r²SCAN with HSE06 band edges gives Ca2Ta2O7 (calcium tantalum oxide) (No. 12) a p type limit above valence band of 1.70 eV.
DFT-PBEsol predicts that Ti2VPd intermetallic (No. 123) has a density of 7.11 g/cm³, an energy above competing phases of 10 meV/atom and a states at Fermi level of 0.85 per eV per atom.
DFT-r2SCAN predicts that Li2HgSiSe4 (No. 121) has an electron effective mass of 0.19 electron masses.
DFT-r2SCAN gives γ-Ge3N4 (No. 227) (uniaxial strain ε = -1.5% along [111]) a static dielectric constant of 14.5. Experimentally, Ge3N4 (amorphous) has a static permittivity of 8 (CVD film).
r²SCAN+rVV10 gives amorphous Si31C53O10H6 (at.%, ρ = 2.655 g/cm³) (remark: a learned potential made the glass) a pressure of 2.6 GPa.
DFT-r2SCAN gives Au2Ga (Cmc21) a mean interband ε2 from 800 to 2500 nm of 74.
DFT (LDA) predicts that In2BNSb2 (No. 8) has a density of states within about 0.2 eV of the Fermi level of 0.207 states/eV per atom.
DFT-HSE06 predicts that Ru3Pd3Ge2Si (No. 38) has a density of states within about 0.2 eV of the Fermi level of 0.337 states/eV per atom.
DFT-r2SCAN gives CoAs2 (cobalt arsenide) (No. 61) an energy above hull of 35 meV/atom, a cohesive energy of 3.73 eV/atom and a density of 7.59 g/cm³. Experiment gives CoAs2 (Co-safflorite, monoclinic, P21/c) a density of 7.477 g/cm³ (299 K, X-ray cell volume).
DFT-HSE06 predicts that tantalum at the titanium position (site 1 of 2) in Ti4AlSiC2 (No. 187) (substituted fraction x = 1/16) has a density of states within about 0.4 eV of the Fermi level of 0.299 states/eV per atom.
DFT-HSE06 predicts that CdBO2(OH) (No. 14) has a theoretical least direct gap of 4.69 eV and a theoretical band gap with spin-orbit coupling of 4.58 eV.
r²SCAN shifted to the HSE06 gap predicts that PrTaO4 (praseodymium tantalum oxide) (No. 14) has a refractive index at long wavelengths of 2.09, an electronic permittivity of 4.35, a refractive index at 589 nm of 2.13, a birefringence at long wavelengths of 0.038, a birefringence at 589 nm of 0.039 and a Abbe number of 34.
Hartree-Fock predicts that MgCd3Se3Te (No. 156) (same cell size and shape as MgZn3Se3Te) has a theoretical smallest direct gap of 7.243 eV.
DFT-HSE06 gives Ba3Bi4O (barium bismuth oxide) (No. 14) a theoretical band gap of 0.17 eV.
DFT-r2SCAN gives VTi3Si2Ge2 (No. 6) (same cell size and shape as ZrTi3Si2Ge2) an electron-phonon coupling constant λ of 0.327 and an electrons' mean free path at 300 K of 4.260 nm.
DFT-r2SCAN predicts that RhIr4Ga5 intermetallic (No. 123) has a formation energy of -0.49 eV per atom.